{"compound": "WO2", "system": "P atom occupying an O lattice site (P_{O}) in a sheet, x_P = 7.14%", "method": "DFT (r2SCAN)", "thickness between the outermost atoms [Å]": 2.996, "⟨d⟩ from the doped site to its 3 NNs [Å]": 2.410, "relative variation of the area per atom [%]": 2.542}
{"compound": "GeSb2S2Te2", "system": "neutral antisite Te on the S sublattice (Te_{S}) (3-fold site) in a sheet, 28-atom supercell", "method": "DFT-PBE", "thickness between the outermost atoms [Å]": 10.91, "mean outward relaxation of the nearest neighbours around the defect [Å]": 0.129, "displacement d_max of the most displaced host atom [Å]": 0.424}